First-principles data

| crystal | space group | functional | field gradient Vzz (Ba) [×10²¹ V/m²] | field gradient's asymmetry (Ba) | quadrupole coupling size (Ba) [MHz] | highest NQR line (Ba) [MHz] | field gradient Vzz (Pd) [×10²¹ V/m²] | field gradient's asymmetry (Pd) |
|---|---|---|---|---|---|---|---|---|
| Ba2Pd3Cu | R-3m | r²SCAN | 0.45 | 0.00 | 2.60 | 1.30 | -13.1 | 0.58 |